Simulation summary

Ag1 Cl6 Ir1 Tl2 (space group Fm-3m, #225) | HSE06 | calculated Eg^dir 2.19 eV | calculated Eg (with SOC) 1.99 eV | calculated direct gap Eg,dir with spin-orbit coupling included 1.99 eV
cubic K₂TeCl₆ | r²SCAN+rVV10 shifted to the HSE06 gap | long-wavelength refractive index 2.00 | electronic part of the relative permittivity (εel) 4.01 | refractive index at a wavelength of 589 nm 2.11 | Abbe no. 11 | direct absorption edge (α = 1 μm⁻¹) 3.42 eV | calculated offset of the absorption onset above the band gap 0.31 eV
K₂PtCl₄(111)/K₂PdCl₄(111) stack | r²SCAN+rVV10 with HSE06 band edges | Ev(K₂PtCl₄) - Ev(K₂PdCl₄) 0.765 eV | Ec(K₂PtCl₄) - Ec(K₂PdCl₄) 0.788 eV
C9H15N3O6S (space group P-1) | r²SCAN+rVV10 | average Bader charge of C 0.60 e | average Bader charge of H 0.39 e | average Bader charge of O -1.28 e | average Bader charge of N -1.25 e | average Bader charge of S 0.20 e